Calculated properties

[r2SCAN+rVV10] C7H6CuN5 [P21]: Pugh's ratio B/G = 3.81, longitudinal speed of sound = 3.97 km/s, sound velocity vT (shear mode) = 1.75 km/s, average acoustic velocity = 1.97 km/s, ΘD = 272 K, minimum lattice thermal conductivity κ_min = 0.89 W/(m·K)
[r2SCAN+rVV10] monoclinic Bi3InSn2Se8 [C2/m]: Pugh's ratio B/G = 1.80, longitudinal speed of sound = 3.05 km/s, sound velocity vT (shear mode) = 1.72 km/s, average acoustic velocity = 1.92 km/s, ΘD = 187 K, minimum lattice thermal conductivity κ_min = 0.39 W/(m·K)